Calculated properties

Sm5Co7BH9 (P4/nmm, #129), double counting: fixed, bands: r2scan, kelvin: 600 by r2SCAN+DMFT at 600 K with a fixed double counting (remark: 4f levels left out) → magnetic ions' share of the states at the poorer edge of the gap by DMFT, taken as 0 if there is no gap or a wide band sets it 0.00 %, electronic heat capacity coefficient by DMFT 81 mJ/(mol K²)
L11 NiCu by r2SCAN+DMFT at 600 K with a fixed double counting → magnetic ions' share of the states at the poorer edge of the gap by DMFT, taken as 0 if there is no gap or a wide band sets it 0.00 %, electronic heat capacity coefficient by DMFT 5.88 mJ/(mol K²)
D019 Ti3Ga by PBEsol+DMFT at 600 K with a fixed double counting → magnetic ions' share of the states at the poorer edge of the gap by DMFT, taken as 0 if there is no gap or a wide band sets it 0.00 %, electronic heat capacity coefficient by DMFT 8.76 mJ/(mol K²)
Ti5In4Al (P4/mmm, #123) by PBEsol+DMFT at 600 K with a fixed double counting → magnetic ions' share of the states at the poorer edge of the gap by DMFT, taken as 0 if there is no gap or a wide band sets it 0.00 %, electronic heat capacity coefficient by DMFT 35.4 mJ/(mol K²)
MgTi2CN2 (P-3m1, #164) by PBEsol+DMFT at 600 K with a fixed double counting → magnetic ions' share of the states at the poorer edge of the gap by DMFT, taken as 0 if there is no gap or a wide band sets it 0.00 %, electronic heat capacity coefficient by DMFT 0.6 mJ/(mol K²)
antiperovskite Ti3AlN by PBEsol+DMFT at 600 K with a fixed double counting → magnetic ions' share of the states at the poorer edge of the gap by DMFT, taken as 0 if there is no gap or a wide band sets it 0.00 %, electronic heat capacity coefficient by DMFT 11.85 mJ/(mol K²)
V3ZnN (Cmcm), double counting: fixed, bands: pbesol, kelvin: 600 by PBEsol+DMFT at 600 K with a fixed double counting → magnetic ions' share of the states at the poorer edge of the gap by DMFT, taken as 0 if there is no gap or a wide band sets it 0.00 %, electronic heat capacity coefficient by DMFT 10.5 mJ/(mol K²)
TbCoSn2 (P21/m, #11) by PBEsol+DMFT at 600 K with a fixed double counting (remark: 4f levels left out) → magnetic ions' share of the states at the poorer edge of the gap by DMFT, taken as 0 if there is no gap or a wide band sets it 0.00 %, electronic heat capacity coefficient by DMFT 6.96 mJ/(mol K²)
Sc5Ni2Bi (I4/mcm) by PBEsol+DMFT at 600 K with a fixed double counting → magnetic ions' share of the states at the poorer edge of the gap by DMFT, taken as 0 if there is no gap or a wide band sets it 0.00 %, electronic heat capacity coefficient by DMFT 28.32 mJ/(mol K²)
WMn2Al2Si4 (I4/mmm), double counting: fixed, bands: pbesol, kelvin: 600 by PBEsol+DMFT at 600 K with a fixed double counting → magnetic ions' share of the states at the poorer edge of the gap by DMFT, taken as 0 if there is no gap or a wide band sets it 0.00 %, electronic heat capacity coefficient by DMFT 9.9 mJ/(mol K²)
Fe3Sn6Sb (C2/m, #12), double counting: fixed, bands: r2scan, kelvin: 600 by r2SCAN+DMFT at 600 K with a fixed double counting → magnetic ions' share of the states at the poorer edge of the gap by DMFT, taken as 0 if there is no gap or a wide band sets it 0.00 %, electronic heat capacity coefficient by DMFT 37 mJ/(mol K²)
Ti2NbB4 (Immm, #71) by r2SCAN+DMFT at 600 K with a fixed double counting → magnetic ions' share of the states at the poorer edge of the gap by DMFT, taken as 0 if there is no gap or a wide band sets it 0.00 %, electronic heat capacity coefficient by DMFT 5.18 mJ/(mol K²)
Fe3Co2Al8 (I-43m, #217), double counting: fixed, bands: pbesol, kelvin: 600 by PBEsol+DMFT at 600 K with a fixed double counting → magnetic ions' share of the states at the poorer edge of the gap by DMFT, taken as 0 if there is no gap or a wide band sets it 0.00 %, electronic heat capacity coefficient by DMFT 107 mJ/(mol K²)
Hf2NbAl (Cmcm, #63) by r2SCAN+DMFT at 600 K with a fixed double counting → magnetic ions' share of the states at the poorer edge of the gap by DMFT, taken as 0 if there is no gap or a wide band sets it 0.00 %, electronic heat capacity coefficient by DMFT 6.316 mJ/(mol K²)
TiCrC2 (R-3m, #166), double counting: fixed, bands: r2scan, kelvin: 600 by r2SCAN+DMFT at 600 K with a fixed double counting → magnetic ions' share of the states at the poorer edge of the gap by DMFT, taken as 0 if there is no gap or a wide band sets it 0.00 %, electronic heat capacity coefficient by DMFT 6.44 mJ/(mol K²)
TiCuSi (Pnma, #62) by r2SCAN+DMFT at 600 K with a fixed double counting → magnetic ions' share of the states at the poorer edge of the gap by DMFT, taken as 0 if there is no gap or a wide band sets it 0.00 %, electronic heat capacity coefficient by DMFT 4.35 mJ/(mol K²)